DFT results

La4PdTe4 (lanthanum palladium telluride) in P-43m (nonmagnetic calculation) was studied in DFT-r2SCAN, where its density equals 6.73 g/cm³, its cohesive energy equals 4.84 eV/atom and its states at Fermi level equals 0.629 per eV per atom.